Computed values

Task: estimate the r²SCAN result for ZnO [P63mc].
Answer: mean electron mass 0.20 electron masses
Experimentally, ZnO (hexagonal (C6v), P63mc) has an electron mass of 0.28 m_e (single crystal).

Q: What does HSE06+D3 give for CO2 [#60]?
A: The mean electron mass is 0.71 electron masses.